First-principles data

According to DFT-r2SCAN, orthorhombic Ga7Pd5La in Imm2 has a bare Drude plasma energy of 3.14 eV, a lowest principal unscreened plasma frequency of 2.29 eV, a lowest volume plasmon energy Ep of 13.83 eV, a negative of the ratio of the real to the imaginary part of the permittivity at 633 nm of 0.32, a solar absorptance αs (opaque) of 38 % and a visible light transmittance of a 10 nm film of 26 %.
According to DFT-r2SCAN, CaMgAgZn2 in Imm2 has a bare Drude plasma energy of 6.71 eV, a lowest principal unscreened plasma frequency of 6.61 eV, a lowest volume plasmon energy Ep of 10.74 eV, a negative of the ratio of the real to the imaginary part of the permittivity at 633 nm of 3.0, a solar absorptance αs (opaque) of 20 % and a visible light transmittance of a 10 nm film of 43 %.
According to DFT-r2SCAN, Pd6Au5Al in Cmmm has a bare Drude plasma energy of 5.71 eV, a negative of the ratio of the real to the imaginary part of the permittivity at 633 nm of 0.48, a solar absorptance αs (opaque) of 35 %, a visible light transmittance of a 10 nm film of 27 %, a hyperbolic window width of 0.00 eV and a mean imaginary dielectric constant ε₂ due to interband transitions at wavelengths of 800 to 2500 nm of 30.
At the DFT-r2SCAN level, hexagonal AlAg5 in P-62m shows a bare Drude plasma energy of 7.63 eV, a lowest principal unscreened plasma frequency of 7.13 eV, a negative of the ratio of the real to the imaginary part of the permittivity at 633 nm of 2.9, a solar absorptance αs (opaque) of 18 %, a visible light transmittance of a 10 nm film of 36 % and a hyperbolic window width of 0.00 eV.
At the r²SCAN+rVV10 level, monoclinic Y6SbTe3Se2 in C2/m shows a bare Drude plasma energy of 3.34 eV, a lowest principal unscreened plasma frequency of 2.58 eV, a lowest volume plasmon energy Ep of 16.08 eV, a negative of the ratio of the real to the imaginary part of the permittivity at 633 nm of 0.17, a solar absorptance αs (opaque) of 51 % and a visible light transmittance of a 10 nm film of 67 %.
According to DFT-r2SCAN, orthorhombic Zn5Ag2Ba in Immm has a bare Drude plasma energy of 5.26 eV, a lowest principal unscreened plasma frequency of 4.44 eV, a lowest volume plasmon energy Ep of 9.90 eV, a negative of the ratio of the real to the imaginary part of the permittivity at 633 nm of 1.1, a solar absorptance αs (opaque) of 24 % and a visible light transmittance of a 10 nm film of 27 %.
At the DFT-r2SCAN level, hexagonal Au2Y2GeSi in P-6m2 shows a bare Drude plasma energy of 3.15 eV, a lowest principal unscreened plasma frequency of 2.88 eV, a lowest volume plasmon energy Ep of 14.23 eV, a negative of the ratio of the real to the imaginary part of the permittivity at 633 nm of 0.16, a solar absorptance αs (opaque) of 47 % and a visible light transmittance of a 10 nm film of 32 %.
According to DFT-r2SCAN, Mg2Rh3Ga in Cmmm has a bare Drude plasma energy of 6.06 eV, a lowest principal unscreened plasma frequency of 5.90 eV, a lowest volume plasmon energy Ep of 17.94 eV, a negative of the ratio of the real to the imaginary part of the permittivity at 633 nm of 0.19, a solar absorptance αs (opaque) of 37 % and a visible light transmittance of a 10 nm film of 31 %.
At the DFT-r2SCAN level, orthorhombic Pt5Rh6V in Cmmm shows a bare Drude plasma energy of 5.33 eV, a lowest principal unscreened plasma frequency of 4.81 eV, a negative of the ratio of the real to the imaginary part of the permittivity at 633 nm of 0.88, a solar absorptance αs (opaque) of 20 %, a visible light transmittance of a 10 nm film of 11 % and a hyperbolic window width of 0.00 eV.
According to DFT-r2SCAN, monoclinic AlMo5 in C2/m has a bare Drude plasma energy of 3.71 eV, a lowest principal unscreened plasma frequency of 3.51 eV, a lowest volume plasmon energy Ep of 23.35 eV, a solar absorptance αs (opaque) of 37 %, a visible light transmittance of a 10 nm film of 13 % and a hyperbolic window width of 0.00 eV.
At the DFT-r2SCAN level, Pd3PtAg2 in P21/m shows a bare Drude plasma energy of 4.72 eV, a lowest principal unscreened plasma frequency of 3.70 eV, a lowest volume plasmon energy Ep of 22.50 eV, a negative of the ratio of the real to the imaginary part of the permittivity at 633 nm of 0.61, a solar absorptance αs (opaque) of 31 % and a visible light transmittance of a 10 nm film of 26 %.
According to DFT-r2SCAN, orthorhombic Ga2Rh3Sc in Cmmm has a bare Drude plasma energy of 3.66 eV, a lowest principal unscreened plasma frequency of 2.98 eV, a lowest volume plasmon energy Ep of 13.26 eV, a solar absorptance αs (opaque) of 49 %, a visible light transmittance of a 10 nm film of 28 % and a hyperbolic window width of 0.00 eV.
At the DFT-r2SCAN level, orthorhombic PdBaGe3 in Cmcm shows a bare Drude plasma energy of 4.86 eV, a lowest principal unscreened plasma frequency of 3.25 eV, a lowest volume plasmon energy Ep of 12.47 eV, a negative of the ratio of the real to the imaginary part of the permittivity at 633 nm of 0.10, a solar absorptance αs (opaque) of 39 % and a visible light transmittance of a 10 nm film of 30 %.
At the DFT-r2SCAN level, tetragonal Au6MgGe in P4/mmm shows a bare Drude plasma energy of 5.78 eV, a lowest principal unscreened plasma frequency of 5.65 eV, a negative of the ratio of the real to the imaginary part of the permittivity at 633 nm of 0.93, a solar absorptance αs (opaque) of 27 %, a visible light transmittance of a 10 nm film of 30 % and a hyperbolic window width of 0.00 eV.
According to DFT-r2SCAN, Sr2Pd4GaAs3 in P-4m2 has a bare Drude plasma energy of 4.30 eV, a lowest principal unscreened plasma frequency of 3.27 eV, a lowest volume plasmon energy Ep of 13.18 eV, a negative of the ratio of the real to the imaginary part of the permittivity at 633 nm of 0.70, a solar absorptance αs (opaque) of 39 % and a visible light transmittance of a 10 nm film of 48 %.
At the DFT-r2SCAN level, tetragonal Sn5InMg4 in P4/mmm shows a bare Drude plasma energy of 8.01 eV, a lowest principal unscreened plasma frequency of 5.68 eV, a lowest volume plasmon energy Ep of 12.62 eV, a negative of the ratio of the real to the imaginary part of the permittivity at 633 nm of 0.87, a solar absorptance αs (opaque) of 17 % and a visible light transmittance of a 10 nm film of 15 %.
At the DFT-r2SCAN level, MoSi in Cmcm shows a bare Drude plasma energy of 3.56 eV, a lowest principal unscreened plasma frequency of 3.04 eV, a lowest volume plasmon energy Ep of 22.49 eV, a solar absorptance αs (opaque) of 50 %, a visible light transmittance of a 10 nm film of 20 % and a hyperbolic window width of 0.00 eV.
At the DFT-r2SCAN level, Sc8As3PS3 in R-3m shows a bare Drude plasma energy of 2.91 eV, a lowest principal unscreened plasma frequency of 2.81 eV, a lowest volume plasmon energy Ep of 18.01 eV, a solar absorptance αs (opaque) of 57 %, a visible light transmittance of a 10 nm film of 51 % and a hyperbolic window width of 0.00 eV.
According to DFT-r2SCAN, orthorhombic Au4Pd3Zr in Immm has a bare Drude plasma energy of 4.51 eV, a lowest principal unscreened plasma frequency of 3.17 eV, a solar absorptance αs (opaque) of 41 %, a visible light transmittance of a 10 nm film of 13 %, a hyperbolic window width of 0.00 eV and a mean imaginary dielectric constant ε₂ due to interband transitions at wavelengths of 800 to 2500 nm of 28.
At the DFT-r2SCAN level, rhombohedral Au6Mg8Sc in R-3 shows a bare Drude plasma energy of 3.94 eV, a lowest principal unscreened plasma frequency of 3.63 eV, a lowest volume plasmon energy Ep of 9.61 eV, a negative of the ratio of the real to the imaginary part of the permittivity at 633 nm of 0.12, a solar absorptance αs (opaque) of 36 % and a visible light transmittance of a 10 nm film of 20 %.
According to DFT-r2SCAN, tetragonal In3MgLa in I-4m2 has a bare Drude plasma energy of 3.85 eV, a lowest principal unscreened plasma frequency of 3.48 eV, a lowest volume plasmon energy Ep of 11.42 eV, a solar absorptance αs (opaque) of 41 %, a visible light transmittance of a 10 nm film of 18 % and a hyperbolic window width of 0.00 eV.
According to DFT-r2SCAN, tetragonal Mn2Zr3Mg in P4/mmm has a bare Drude plasma energy of 4.26 eV, a lowest principal unscreened plasma frequency of 3.61 eV, a lowest volume plasmon energy Ep of 14.59 eV, a negative of the ratio of the real to the imaginary part of the permittivity at 633 nm of 0.22, a solar absorptance αs (opaque) of 40 % and a visible light transmittance of a 10 nm film of 25 %.
At the r²SCAN+rVV10 level, trigonal As in P-3m1 shows a bare Drude plasma energy of 1.68 eV, a lowest principal unscreened plasma frequency of 1.60 eV, a lowest volume plasmon energy Ep of 0.57 eV, an interband threshold energy Eib of 1.50 eV, a width of the transparent region above the plasmon frequency of 0.94 eV and a solar absorptance αs (opaque) of 66 %.
According to DFT-r2SCAN, orthorhombic Ir2NiCr in Pmmm has a bare Drude plasma energy of 5.11 eV, a lowest principal unscreened plasma frequency of 4.35 eV, a negative of the ratio of the real to the imaginary part of the permittivity at 633 nm of 0.36, a solar absorptance αs (opaque) of 28 %, a visible light transmittance of a 10 nm film of 12 % and a hyperbolic window width of 0.00 eV.
At the DFT-r2SCAN level, Ca2RhAg in P4/mmm shows a bare Drude plasma energy of 4.18 eV, a lowest volume plasmon energy Ep of 10.04 eV, a negative of the ratio of the real to the imaginary part of the permittivity at 633 nm of 0.85, a solar absorptance αs (opaque) of 32 %, a visible light transmittance of a 10 nm film of 40 % and a hyperbolic window width of 0.00 eV.
According to DFT-r2SCAN, tetragonal Pt4Sr4Si in P4_2/n has a bare Drude plasma energy of 2.61 eV, a lowest principal unscreened plasma frequency of 2.52 eV, a negative of the ratio of the real to the imaginary part of the permittivity at 633 nm of 0.19, a solar absorptance αs (opaque) of 46 %, a visible light transmittance of a 10 nm film of 38 % and a hyperbolic window width of 0.00 eV.
According to DFT-r2SCAN, NiPd2Pt in C2/m has a bare Drude plasma energy of 5.57 eV, a lowest principal unscreened plasma frequency of 4.70 eV, a lowest volume plasmon energy Ep of 23.32 eV, a negative of the ratio of the real to the imaginary part of the permittivity at 633 nm of 0.71, a solar absorptance αs (opaque) of 27 % and a visible light transmittance of a 10 nm film of 20 %.
At the DFT-r2SCAN level, Rh5In6 in Immm shows a bare Drude plasma energy of 3.92 eV, a lowest principal unscreened plasma frequency of 3.27 eV, a lowest volume plasmon energy Ep of 12.43 eV, a negative of the ratio of the real to the imaginary part of the permittivity at 633 nm of 0.18, a solar absorptance αs (opaque) of 43 % and a visible light transmittance of a 10 nm film of 35 %.
According to DFT-r2SCAN, KSbO3-type Ir3La3O11 has a bare Drude plasma energy of 0.61 eV, a lowest volume plasmon energy Ep of 12.06 eV, a solar absorptance αs (opaque) of 78 %, a visible light transmittance of a 10 nm film of 84 % and a mean imaginary dielectric constant ε₂ due to interband transitions at wavelengths of 800 to 2500 nm of 8.0.
At the r²SCAN+rVV10 level, cubic NpKS3 in Pm-3m shows a bare Drude plasma energy of 2.01 eV, a lowest volume plasmon energy Ep of 12.12 eV, a solar absorptance αs (opaque) of 71 %, a visible light transmittance of a 10 nm film of 61 % and a mean imaginary dielectric constant ε₂ due to interband transitions at wavelengths of 800 to 2500 nm of 6.5.
According to DFT-r2SCAN, orthorhombic Au3Ag2Sb in Cmmm has a bare Drude plasma energy of 6.37 eV, a lowest principal unscreened plasma frequency of 5.91 eV, a negative of the ratio of the real to the imaginary part of the permittivity at 633 nm of 0.81, a solar absorptance αs (opaque) of 27 %, a visible light transmittance of a 10 nm film of 25 % and a hyperbolic window width of 0.00 eV.
At the DFT-r2SCAN level, Sc6Ru5Ge in Immm shows a bare Drude plasma energy of 4.01 eV, a lowest principal unscreened plasma frequency of 2.86 eV, a lowest volume plasmon energy Ep of 13.06 eV, a solar absorptance αs (opaque) of 42 %, a visible light transmittance of a 10 nm film of 31 % and a hyperbolic window width of 0.00 eV.